Calculations on BaAg2PbCl6 (R3) with r²SCAN+rVV10 yield a nearest neighbours (Ag–Cl) of 2.64 Å, a nearest neighbours (Pb–Cl) of 2.87 Å and a nearest neighbours (Ba–Cl) of 3.04 Å.
With DFT (r2SCAN), we obtain for rhombohedral W₃Mo₃Al₂ (R32) a volume of 15.2 Å³ per atom.
With DFT (r2SCAN), we obtain for a self-trapped hole polaron in tetragonal Na₅Nd₄Si₄O₁₆F (I-4) a trapping energy of 1.01 eV, a level above valence band of 2.61 eV, a distortion energy of 1.60 eV and a hopping barrier of 0.06 eV.
Calculations on a N dopant on an O site (N_O) in monoclinic NaVO₂F₂ (P2₁) (2a site (0.41, 0.51, 0.86), most favorable growth conditions for the defect) with r²SCAN with HSE06 band edges (remark: further charges may be stable) yield a formation energy with Fermi level at valence band top (charge +1) of 1.55 eV.